First-principles data

Calculations on NaUTiO5 (space group C2/c) with r²SCAN+U yield a mean Bader basin volume (Na) of 9.8 Å³, a mean Bader basin volume (U) of 15.6 Å³, a mean Bader basin volume (Ti) of 8.6 Å³ and a mean Bader basin volume (O) of 18.9 Å³.
With r²SCAN+rVV10, we obtain for C4H12Cu2F4N2O4 (space group C2/c, monoclinic) a mean Bader basin volume (N) of 14.1 Å³, a mean Bader basin volume (H) of 2.9 Å³, a mean Bader basin volume (Cu) of 9.3 Å³, a mean Bader basin volume (C) of 10.3 Å³, a mean Bader basin volume (O) of 16.1 Å³ and a mean Bader basin volume (F) of 14.7 Å³.
With r²SCAN+rVV10, we obtain for CdMnSe2 (space group P3m1) a mean Bader basin volume (Cd) of 21.6 Å³, a mean Bader basin volume (Mn) of 15.6 Å³ and a mean Bader basin volume (Se) of 34.5 Å³.
With DFT-r2SCAN, we obtain for Sr7Cu44As23 (space group Fm-3m, cubic) a mean Bader basin volume (Sr) of 17.7 Å³, a mean Bader basin volume (Cu) of 12.6 Å³ and a mean Bader basin volume (As) of 20.8 Å³.